DFT results

formula & symmetry & system & method & remark & result \\
\hline
C4H6AgN3O3S & P-1 & holes & r2SCAN+SOC & The holes are so heavy that they may hop rather than move in bands, which the calculation assumes & Seebeck coefficient at 300 K (doping 1e+18 per cm³) 764 μV/K; Seebeck coefficient at 300 K (doping 1e+19 per cm³) 566 μV/K; Seebeck coefficient at 300 K (doping 1e+20 per cm³) 367 μV/K; Seebeck coefficient at 300 K (doping 1e+21 per cm³) 169 μV/K \\
Ag$_2$AlBSe$_4$ & No. 82 & hole transport & r2SCAN+SOC & - & Seebeck coefficient at 900 K (doping 1e+18 per cm³) 784 μV/K; Seebeck coefficient at 900 K (doping 1e+19 per cm³) 586 μV/K; Seebeck coefficient at 900 K (doping 1e+20 per cm³) 388 μV/K; Seebeck coefficient at 900 K (doping 1e+21 per cm³) 194 μV/K \\